Computed values

When MoS₄W [P6̄m2, no. 187] is calculated with r2SCAN meta-GGA, the ε_elec from r2SCAN is 11.19. We ran r2SCAN meta-GGA on AgAsGa₂Se₂ [I4̄m2, no. 119] and found that its ε_elec from r2SCAN is 9.35. We ran r2SCAN meta-GGA on Mg₂O₈RaSb₂ [R3̄, no. 148] and found that its ε_elec from r2SCAN is 3.28. When Nb₉O₄₀Sc₁₀Ta [C2, no. 5] is calculated with r2SCAN meta-GGA, the ε_elec from r2SCAN is 5.17. When SrAlSiN3 [Pmc21] is calculated with r2SCAN meta-GGA, the ε_elec from r2SCAN is 4.59. When Y3Au3Sb4 [I-43d] is calculated with r2SCAN meta-GGA, the ε_elec from r2SCAN is 22.46. When As₃KSn₃ [Pnma, no. 62] is calculated with r2SCAN meta-GGA, the ε_elec from r2SCAN is 12.00. When Cs2ZrO3 [Cmcm] is calculated with r2SCAN meta-GGA, the ε_elec from r2SCAN is 3.38.